crystal	symmetry	theory	result
Cd4SSe2Te	Amm2	PET-OMAD-S (machine-learned potential)	cell volume 458.9 Å³; number of formula units Z 2
hexagonal Ga1 La1 Rh1	P-62m, hexagonal	r²SCAN	cell volume 186.5 Å³; number of atoms in the cell 9